r2SCAN+U+rVV10 predicts that triclinic K3Fe4Cl12 in P1 has a formation energy from the elements of -1.50 eV/atom.
r2SCAN+rVV10 predicts that Pd3BrCl5 in P-1 has a formation energy from the elements of -0.63 eV/atom.